Calculated properties

HSEsol gives C₂₀H₂₈Br₂O₄ (P2₁/c) a theoretical E_g^dir of 4.976 eV. r2SCAN+rVV10 predicts that BaSrRhAs (Amm2) has an imaginary part of the interband dielectric function at 0.5 eV of 2.1, an imaginary part of the interband dielectric function at 0.75 eV of 5.9, an imaginary part of the interband dielectric function at 1 eV of 6.4, an imaginary part of the interband dielectric function at 1.25 eV of 5.7, an imaginary part of the interband dielectric function at 1.5 eV of 10 and an imaginary part of the interband dielectric function at 2 eV of 24. PBEsol on HSE06 bands + spin-orbit coupling gives free carriers (electrons) in ordered ZnTe₀.₅Se₀.₅ (P-4m2) an energy of the highest-frequency phonon mode of 29 meV. r²SCAN gives Ca₂CoRu₃B₄ (P-4m2) a theoretical bandgap energy of 0.00 eV. MACE-MPA-0 (machine-learned potential) gives MnFeS₃ (P2₁/m) (remark: without LO-TO splitting) a highest Γ-point phonon frequency of 309 cm-1. r2SCAN+rVV10 gives Li₃Y₅Te₈ (R-3m) a mean atomic volume of 28.3 Å³ per atom. r2SCAN+rVV10 gives InI (Cmcm) a slope of E_g versus pressure of -273 meV/GPa, a theoretical volumetric deformation potential of the energy gap of 5.21 eV, a theoretical logarithmic volume derivative of the minimum direct bandgap of 3.40 eV and a B of 19.0 GPa. r2SCAN+rVV10 gives Cs2PaCl2F4 (C2/m) a Pa–F nearest-neighbor distance of 2.16 Å, a Pa–Cl nearest-neighbor distance of 2.74 Å and a Cs–F nearest-neighbor distance of 3.06 Å. r2SCAN+rVV10 predicts that I4/mcm SrS2(001) on Fm-3m Na2Te(111) has an ideal work of separation (W_sep) of 0.24 J m-2, a smallest cross-interface atomic separation of 2.85 Å and an interfacial dipole of 0.43 eV. r²SCAN predicts that InNbCu₄ (F-43m) has a lowest optical phonon frequency at Γ (imaginary shown as negative) of 96.37 cm-1. r²SCAN predicts that Sc₆NiRh₅ (Immm) has an imaginary part of the interband dielectric function at 3 eV of 6.7 and an imaginary part of the interband dielectric function at 5 eV of 13. r2SCAN+rVV10 gives C₆H₇IO₃ (P2₁) a m_h* (∥ b) of 1.7 m_0, a hole mass 9° off the c-axis of 2.5 m_0 and a hole effective mass m_h* at 9° from the (100) normal of 6.4 m_0. r²SCAN predicts that BaY₂SnSe₆ (Ima2) has a net spin moment of 0.00 μB/atom. r²SCAN gives VMoP (Pnma) a V–P nearest-neighbor distance of 2.32 Å and a Mo–P nearest-neighbor distance of 2.50 Å. r²SCAN gives thenardite (Na2SO4) (Fddd) a mean Bader effective charge Q_B of Na of 0.90 e, a mean Bader effective charge Q_B of S of 4.07 e and a mean Bader effective charge Q_B of O of -1.47 e. rev-vdW-DF2 predicts that Hf2VS6 (R-3) (-1.5% biaxial strain in the (0001) plane) has a density of electronic states g(E) within roughly 0.2 eV on either side of the Fermi level of 0.473 states/eV per atom, a degree of spin polarisation around E_F of 94.47 %, a largest local spin magnetic moment μ_spin of 0.993 Bohr magnetons, an E(ε) − E(0) of 4.774 meV atom⁻¹ and an average of the two in-plane principal stresses (tension taken as positive) of -2.474 GPa.